Formula  Space group  Method  Volume [Å³/atom]
Na$_3$Cs$_2$Cl$_5$  Immm  r2SCAN+rVV10  30